CaGa2TiO6 [R3, no. 146] / r²SCAN (remark: without LO-TO splitting) / top zone-centre optical mode 707 cm⁻¹
Bi3AsTe6 [R3m, no. 160] / HSE06 with spin–orbit coupling / undoped Seebeck coefficient at 300 K 16 μV/K
Zn2SeS [P-4m2, no. 115], zinc-site vacancy (V_Zn), under the most favorable growth conditions for the defect / r²SCAN with HSE06 band edges / formation energy for EF in the middle of the band gap 1.17 eV
HgInGaSe4 [I-4, no. 82] / r²SCAN+rVV10 / number of electrons in occupied 5d states per Hg atom 10 / mercury 5d band centre (filled states only, valence band top at zero) -6.35 eV / number of electrons in occupied 5s states per In atom 1.0 / indium 5s band centre (filled states only, valence band top at zero) -5.84 eV / number of electrons in occupied 5p states per In atom 1.6 / number of electrons in occupied 4s states per Ga atom 1.0
Cs2CuScI6 [Fm-3m, no. 225] / r²SCAN+rVV10 shifted to the HSE06 gap / threshold energy for direct absorption of 10 per micrometer 3.05 eV / direct absorption coefficient at 589 nm 0.00 per μm / maximum theoretical PV efficiency for a 0.5-micrometer-thick absorber (direct absorption only) 4.3 %
Ta2Pt9Ni [P4/mmm], neutral Ta-on-Pt antisite (site 1 of 4), 24-atom cell / PBEsol+DMFT / maximum long-time d-shell magnetic moment in the paramagnetic phase 0.404 Bohr magnetons / largest equal-time local magnetic moment of any d shell 1.018 Bohr magnetons
marcasite-type RuAs2 [Pnnm, no. 58] / r²SCAN / orientation-averaged linear expansion coefficient α(300 K) 6.6 ppm/K / linear thermal expansivity α averaged over the range 300–1000 K 7.1 ppm/K / direction-averaged linear thermal expansivity at 300 K from a full quasi-harmonic calculation 6.8 ppm/K / average Gruneisen parameter at 300 K 1.40 / isochoric temperature derivative of pressure at 300 K 3.1 MPa/K / ZPE-induced relative change in equilibrium volume 0.35 % of volume
LaCo3Si2 [Imma, no. 74] / r²SCAN / CIELAB lightness L* 75 / CIE a* 2 / CIELAB b* 5 / CIE 1976 a,b chroma 5
Sr(AsF6)2 [Pm-3m, no. 221] / r²SCAN (remark: has imaginary modes; without LO-TO splitting) / top zone-centre optical mode 787 cm⁻¹
Ba2In7Si [P-4m2, no. 115] / r²SCAN / optical absorption per unit volume of a small spherical particle in water between 400 and 700 nm 13 μm²/μm³ / optical absorption per unit volume of a small spherical particle in water between 700 and 1350 nm 4.5 μm²/μm³
BaSrAl4S4Se4 [C222], at 4 GPa / DD-RSH-CAM / theoretical minimum direct energy gap 4.970 eV
La3Ga2Sn3 [Cmcm, no. 63], Mössbauer signal from 119Sn nuclei / r²SCAN / ⟨δ⟩ relative to CaSnO3 or SnO2 2.04 mm/s